DFT results

formula	space group	case	functional	remark	result
monoclinic MnBiSe2I	C2/m	-	hybrid DFT (HSE06)	-	calculated minimum direct band gap 2.18 eV; calculated Eg (with SOC) 1.58 eV
K2NpTaO6	Fm-3m	-	r2SCAN+U	-	per-atom electron population of the occupied K(3p) states 6.0; centroid of the occupied K 3p PDOS (E_VBM = 0) -12.54 eV; per-atom electron population of the occupied Np(6d) states 1.6; centroid of the occupied Np 6d PDOS (E_VBM = 0) -3.93 eV; per-atom electron population of the occupied Np(5f) states 3.6; centroid of the occupied Np 5f PDOS (E_VBM = 0) -1.90 eV
tetragonal Sn4AgPt3La2	P-4m2	-	DFT (r2SCAN)	-	⟨ε2^inter⟩ (800–2500 nm) 24
cubic Ca3SrCs4Br12	Im-3m	-	r2SCAN+rVV10	-	shortest Ca–Br bond length 2.79 Å; shortest Sr–Br bond length 2.93 Å; shortest Cs–Br bond length 4.04 Å
monoclinic Zr2Gd2O7	C2/m	-	DFT (r2SCAN)	-	magnetic moment 0.00 μB per atom
orthorhombic Th4BS3	Cmmm	-	DFT (r2SCAN)	-	magnetic moment 0.00 μB per atom
cubic UO2	Fm-3m	-	r2SCAN+U	in its own antiferromagnetic order	magnetic moment 0.00 μB per atom
monoclinic Zr2La2O7	C2/m	-	DFT (r2SCAN)	-	per-atom electron population of the occupied O(2p) states 4.8; centroid of the occupied O 2p PDOS (E_VBM = 0) -1.43 eV
orthorhombic ZnLaKS3	Pnma	-	DFT (r2SCAN)	-	electron density-of-states effective mass 2.3 m_0; conduction band effective density of states Nc at room temperature 8.5e+19 per cm³; spacing of the two lowest CBs 0.00 eV; valence-band hole effective mass 1.5 m_0; density-of-states mass md* for holes 2.4 m_0; effective valence band density of states (300 K) 9.5e+19 per cm³
monoclinic Y4GeTe2Se	P2/m	-	r2SCAN+rVV10	-	Vzz at the Ge nucleus -0.71 ×10²¹ V/m²; asymmetry parameter η of the Ge EFG tensor 0.94; unsigned quadrupole coupling constant (QCC) of Ge 3.37 MHz; position of the highest-frequency peak in the germanium NQR spectrum 0.520 MHz; Vzz at the Se nucleus -1.38 ×10²¹ V/m²; asymmetry parameter η of the Se EFG tensor 0.63
trigonal Ta2MnO6	P-31m	-	r2SCAN+U shifted to the HSE06 gap	-	ordinary-ray index of refraction at a wavelength of 589 nm 2.24; refractive index at 589 nm for light polarized along c 2.08
natisite-type TiNa2GeO5	-	-	r2SCAN shifted to the HSE06 gap	-	ordinary-ray index of refraction at a wavelength of 589 nm 1.77; refractive index at 589 nm for light polarized along c 1.81
tetragonal ordered Mg0.5Zn0.5S	P-4m2	-	DFT (r2SCAN)	-	calculated band gap Eg 3.23 eV
tetragonal In4La3Ca	P4/mmm	-	DFT (r2SCAN)	-	K0 48 GPa
cubic ordered V3Ge0.5Si0.5	Pm-3	-	r2SCAN+SOC	-	spin contribution to the magnetization 0.15 T
orthorhombic BeGeN2	Pna21	germanium antisite on the nitrogen site, Wyckoff position 4a at (0.09, 0.63, 0.39), chemical potentials set by the host's decomposition phases	r2SCAN with HSE06 band edges	further charges may be stable	energy of defect formation with the Fermi level at the gap centre 6.75 eV
AuPS2	Pm	-	r2SCAN and r2SCAN+rVV10	-	electronic dielectric constant 7.15; ionic contribution to the dielectric constant 1.59; n 2.67; linear birefringence 0.432; reflectance in the transparent region below the gap 0.208; electronic polarizability volume 14.1 Å³ per formula unit
orthorhombic NiFe2	Immm	(010) biaxial strain, ε∥ = +2%, ε⊥ = 0	DFT (PBEsol)	-	DOS within ~0.2 eV of EF 0.821 states/eV per atom; Fermi-surface average of vF 3.149 10⁵ m/s; spin polarisation in the vicinity of the Fermi level -59.76 %; largest local spin magnetic moment μ_spin 2.638 μB; elastic strain energy 10.76 meV atom⁻¹; average in-plane normal stress (+ tensile, − compressive) 7.454 GPa
orthorhombic Mn4Sc2SiGeC2	Amm2	strained +2.25% in shear between [100] and [001]	DFT (r2SCAN)	-	DOS within ~0.2 eV of EF 0.410 states/eV per atom; spin polarisation in the vicinity of the Fermi level -13.88 %; largest local spin magnetic moment μ_spin 1.881 μB; elastic strain energy 1.533 meV atom⁻¹; shearing stress (τ) 1.665 GPa
tetragonal ordered PdIn0.5Al0.5	P4/mmm	(103) facet	DFT (r2SCAN)	-	E_vac − EF 4.53 eV
MgAg4	C2/m	-	DFT (r2SCAN)	-	Vzz at the Mg nucleus -0.15 ×10²¹ V/m²; asymmetry parameter η of the Mg EFG tensor 0.36; unsigned quadrupole coupling constant (QCC) of Mg 0.699 MHz; position of the highest-frequency peak in the magnesium NQR spectrum 0.205 MHz
triclinic ordered Hf0.25Zr0.75O2	P-1	-	DFT (r2SCAN)	-	rms displacement u_rms of O along [100] at T = 298 K 0.071 Å; O rms displacement from equilibrium along b, ⟨u_b²⟩^(1/2), at 298 K 0.073 Å; √⟨u_c²⟩ of O at 298 K 0.074 Å
monoclinic Cu2USr2S5	C2/m	(010) facet, film thickness 3.9 Å	HSEsol	-	magnetic moment 0.20 μB per atom
triclinic C18H28Cl4N4O10S2Zn	P-1	-	r2SCAN+rVV10	-	effective mass of holes in the a direction 1.8 m_0; hole effective mass at 2° from the normal to the ac plane 30 m_0